## Cs2ReF6 [P-3m1, trigonal]
DFT-HSE06 results
calculated E_gap: 4.16 eV

## RbAlTaO3F3 [I212121, orthorhombic]
DFT-HSE06 results
calculated E_gap: 6.10 eV

## Hf2NiSi3 [Fmmm, orthorhombic]
DFT-r2SCAN results
calculated E_gap: 0.00 eV

## Be8HfTi3 [Fmmm, orthorhombic], at the lattice parameters of Be8HfZr3
HISS results
calculated E_gap: 0.00 eV

## Na2Sb2(C2O4)F6 [C2/c]
DFT-r2SCAN results
calculated E_gap: 3.47 eV

## Ba3HfMn2O9 [P3m1]
DFT-HSE06 results
calculated E_gap: 2.82 eV

## BaReCl6 [R-3, rhombohedral]
DFT-HSE06 results
calculated E_gap: 2.90 eV

## Rb2IrF6 [P-3m1, trigonal]
DFT-HSE06 results
calculated E_gap: 2.14 eV

## RuNiCuAl3 [P4mm, tetragonal]
WC results
calculated E_gap: 0.00 eV

## C9H6N2O [P-1]
DFT-HSE06 results
calculated E_gap: 4.26 eV

## Ba3MgSb2O9 [P63/mmc]
GW (G0W0@r²SCAN) results
calculated E_gap: 5.57 eV

## C18H12N4 [P-1, triclinic]
HSE06+D3(BJ) results
calculated E_gap: 2.18 eV